Crystal  Space group  Method  λ_dip (reflectance) [nm]  Reflectance at the dip [%]
hexagonal ZrRhGa  P6₃/mmc, hexagonal  r2SCAN meta-GGA  470  47
tetragonal La₅PtTe₄  I4/mmm, tetragonal  r²SCAN+rVV10  530  18
tetragonal Zr₃Pt₁₂Ga  P4/mmm, tetragonal  r2SCAN meta-GGA  550  55
orthorhombic TiPt₂Zn  Pmmn, orthorhombic  r2SCAN meta-GGA  390  50
orthorhombic Ti₆Co₂Pt  Immm, orthorhombic  r2SCAN meta-GGA  450  55
ZrRhPdIn  F-43m  r2SCAN meta-GGA  740  34
rhombohedral Na₆Au₂Ga  R3̄m, rhombohedral  r2SCAN meta-GGA  550  35
rhombohedral V₃Mo₄  R3̄, rhombohedral  r2SCAN meta-GGA  420  55